DFT results

Compound  Symmetry  Functional  Remark  Result
CuAu-ordered GaAs0.5P0.5  P-4m2, no. 115  r²SCAN  signs depend on the cell's orientation  SHG tensor component d31 64.7 pm/V
Y2VO4(AsO4)  I-4m2, no. 119  r²SCAN  signs depend on the cell's orientation  SHG tensor component d31 1.04 pm/V
Na2CdGe2S6  Cc, no. 9  r²SCAN  signs depend on the cell's orientation  SHG tensor component d12 -4.62 pm/V; SHG tensor component d31 4.18 pm/V; SHG tensor component d13 3.44 pm/V; SHG tensor component d33 -3.33 pm/V; SHG tensor component d11 -2.23 pm/V; SHG tensor component d32 0.17 pm/V
Ge2B2O5  P1, no. 1  r²SCAN  signs depend on the cell's orientation  SHG tensor component d14 0.74 pm/V; SHG tensor component d31 0.65 pm/V; SHG tensor component d23 -0.12 pm/V; SHG tensor component d32 0.07 pm/V
NaB3H8  Pmn21, no. 31  r²SCAN  signs depend on the cell's orientation  SHG tensor component d32 -0.42 pm/V; SHG tensor component d33 -0.33 pm/V; SHG tensor component d31 -0.14 pm/V
Ga2Te3  Cc, no. 9  r²SCAN  signs depend on the cell's orientation  SHG tensor component d33 293 pm/V; SHG tensor component d12 121 pm/V; SHG tensor component d11 -94.2 pm/V; SHG tensor component d32 -86.2 pm/V; SHG tensor component d31 -69.3 pm/V; SHG tensor component d13 5.21 pm/V
La3BiO4Se3  Amm2, no. 38  r²SCAN  signs depend on the cell's orientation  SHG tensor component d31 49.9 pm/V; SHG tensor component d32 11.2 pm/V; SHG tensor component d33 8.19 pm/V
Ba(AsF6)2  P1, no. 1  r²SCAN  signs depend on the cell's orientation  SHG tensor component d13 0.01 pm/V; SHG tensor component d11 0.01 pm/V; SHG tensor component d31 0.01 pm/V; SHG tensor component d12 0.00 pm/V